At the DFT (r2SCAN) level, Sr4Pt3Ga in Pmm2 shows a distance to the convex hull of 45 meV/atom, an atomisation energy per atom of 4.20 eV/atom, a density of states at the Fermi level of 0.36 per eV per atom, a γ$_{band}$ of 6.72 mJ/(mol K²), a calculated density of 7.52 g/cm3 and a SOC-corrected formation energy of -0.773 eV/atom.
According to DFT (r2SCAN), orthorhombic CrMnFe$_2$ in Immm has a distance to the convex hull of 52 meV/atom, an atomisation energy per atom of 3.96 eV/atom, a density of states at the Fermi level of 0.39 per eV per atom, a γ$_{band}$ of 3.64 mJ/(mol K²) and a calculated density of 7.31 g/cm3.
According to DFT (r2SCAN), tetragonal CaMgAu$_2$ in P4/mmm has a distance to the convex hull of 29 meV/atom, an atomisation energy per atom of 3.36 eV/atom, a density of states at the Fermi level of 0.41 per eV per atom, a γ$_{band}$ of 3.88 mJ/(mol K²), a calculated density of 9.27 g/cm3 and a SOC-corrected formation energy of -0.708 eV/atom.
At the r²SCAN+rVV10 level, hexagonal NbMoSe$_4$ in P$\bar{6}$m2 shows a distance to the convex hull of 17 meV/atom, an atomisation energy per atom of 4.79 eV/atom, a density of states at the Fermi level of 0.12 per eV per atom, a γ$_{band}$ of 1.68 mJ/(mol K²) and a calculated density of 6.51 g/cm3.
According to DFT (r2SCAN), orthorhombic NbV$_5$Fe$_6$ in Cmmm has a distance to the convex hull of 92 meV/atom, an atomisation energy per atom of 4.83 eV/atom, a density of states at the Fermi level of 0.80 per eV per atom, a γ$_{band}$ of 22.6 mJ/(mol K²) and a calculated density of 7.24 g/cm3.
At the DFT (r2SCAN) level, tetragonal ScCoNiB$_2$ in I$\bar{4}$m2 shows a distance to the convex hull of 0.0 meV/atom, an atomisation energy per atom of 5.75 eV/atom, a density of states at the Fermi level of 0.36 per eV per atom, a γ$_{band}$ of 4.25 mJ/(mol K²) and a calculated density of 6.09 g/cm3.
At the DFT (r2SCAN) level, tetragonal Pd$_{14}$AlSn in P4/mmm shows a distance to the convex hull of 20 meV/atom, an atomisation energy per atom of 4.31 eV/atom, a density of states at the Fermi level of 0.87 per eV per atom, a γ$_{band}$ of 32.8 mJ/(mol K²), a calculated density of 11.25 g/cm3 and a SOC-corrected formation energy of -0.288 eV/atom.
At the DFT (r2SCAN) level, monoclinic Ba$_2$Pt$_2$Ga in C2/c shows a distance to the convex hull of 65 meV/atom, an atomisation energy per atom of 4.50 eV/atom, a density of states at the Fermi level of 0.21 per eV per atom, a γ$_{band}$ of 2.45 mJ/(mol K²), a calculated density of 9.46 g/cm3 and a SOC-corrected formation energy of -0.811 eV/atom.
At the DFT (r2SCAN) level, Zr3VPt12 in P4/mmm shows a distance to the convex hull of 15 meV/atom, an atomisation energy per atom of 6.57 eV/atom, a density of states at the Fermi level of 0.30 per eV per atom, a γ$_{band}$ of 11.5 mJ/(mol K²), a calculated density of 17.35 g/cm3 and a SOC-corrected formation energy of -0.927 eV/atom.
At the DFT (r2SCAN) level, L12 Pd$_3$Ag shows a distance to the convex hull of 10 meV/atom, an atomisation energy per atom of 3.82 eV/atom, a density of states at the Fermi level of 0.96 per eV per atom, a γ$_{band}$ of 9.04 mJ/(mol K²) and a calculated density of 11.48 g/cm3.
At the DFT (r2SCAN) level, orthorhombic Ta$_2$Nb$_5$Ru in Pbam shows a distance to the convex hull of 10 meV/atom, an atomisation energy per atom of 6.95 eV/atom, a density of states at the Fermi level of 0.87 per eV per atom, a γ$_{band}$ of 16.48 mJ/(mol K²), a calculated density of 11.09 g/cm3 and a SOC-corrected formation energy of -0.157 eV/atom.
At the r²SCAN+rVV10 level, monoclinic Ba$_6$AsPo$_2$I$_3$ in C2/m shows a distance to the convex hull of 2 meV/atom, an atomisation energy per atom of 3.89 eV/atom, a density of states at the Fermi level of 0.40 per eV per atom, a γ$_{band}$ of 11.4 mJ/(mol K²), a calculated density of 5.50 g/cm3 and a SOC-corrected formation energy of -1.712 eV/atom.